Simulation summary

Al₃Pd₂Ca₂ (space group C2/m) | DFT (r2SCAN) | unscreened Drude plasma frequency ħω_p: 4.39 eV | minimum Drude plasma frequency over polarization directions: 3.41 eV | energy of the lowest-lying plasmon: 12.91 eV | localised surface plasmon Q factor (−ε1/ε2) for 633 nm light: 0.52 | solar energy absorption of an opaque layer: 39 % | luminous transmittance T_lum for a 10 nm thin film: 37 %
GaAu₂BaGe (space group I-4m2) | DFT (r2SCAN) | unscreened Drude plasma frequency ħω_p: 5.07 eV | minimum Drude plasma frequency over polarization directions: 3.20 eV | energy of the lowest-lying plasmon: 11.36 eV | localised surface plasmon Q factor (−ε1/ε2) for 633 nm light: 0.36 | solar energy absorption of an opaque layer: 36 % | luminous transmittance T_lum for a 10 nm thin film: 30 %
PtCoMnNb (space group Pmmm) | DFT (r2SCAN) | unscreened Drude plasma frequency ħω_p: 4.42 eV | minimum Drude plasma frequency over polarization directions: 3.83 eV | energy of the lowest-lying plasmon: 13.06 eV | solar energy absorption of an opaque layer: 41 % | luminous transmittance T_lum for a 10 nm thin film: 11 % | spectral extent of optical hyperbolicity: 0.00 eV
LaMg11In (space group C2/m) | DFT (r2SCAN) | unscreened Drude plasma frequency ħω_p: 4.32 eV | minimum Drude plasma frequency over polarization directions: 3.66 eV | energy of the lowest-lying plasmon: 10.96 eV | localised surface plasmon Q factor (−ε1/ε2) for 633 nm light: 1.1 | solar energy absorption of an opaque layer: 25 % | luminous transmittance T_lum for a 10 nm thin film: 20 %
Zn₂Rh₄CoGe (space group P4/mmm) | DFT (r2SCAN) | unscreened Drude plasma frequency ħω_p: 4.00 eV | minimum Drude plasma frequency over polarization directions: 3.87 eV | energy of the lowest-lying plasmon: 19.25 eV | solar energy absorption of an opaque layer: 43 % | luminous transmittance T_lum for a 10 nm thin film: 19 % | spectral extent of optical hyperbolicity: 0.00 eV
V2Ru3Pt (space group I41/amd) | DFT (r2SCAN) | unscreened Drude plasma frequency ħω_p: 4.20 eV | minimum Drude plasma frequency over polarization directions: 3.71 eV | localised surface plasmon Q factor (−ε1/ε2) for 633 nm light: 0.14 | solar energy absorption of an opaque layer: 30 % | luminous transmittance T_lum for a 10 nm thin film: 10 % | spectral extent of optical hyperbolicity: 0.00 eV
Al₃Er (space group R-3m) | DFT (r2SCAN) | unscreened Drude plasma frequency ħω_p: 4.05 eV | minimum Drude plasma frequency over polarization directions: 3.96 eV | energy of the lowest-lying plasmon: 15.28 eV | localised surface plasmon Q factor (−ε1/ε2) for 633 nm light: 0.03 | solar energy absorption of an opaque layer: 37 % | luminous transmittance T_lum for a 10 nm thin film: 14 %
YRh2Ge (space group I4/mmm) | DFT (r2SCAN) | unscreened Drude plasma frequency ħω_p: 4.78 eV | minimum Drude plasma frequency over polarization directions: 2.32 eV | energy of the lowest-lying plasmon: 14.36 eV | solar energy absorption of an opaque layer: 45 % | luminous transmittance T_lum for a 10 nm thin film: 22 % | spectral extent of optical hyperbolicity: 0.07 eV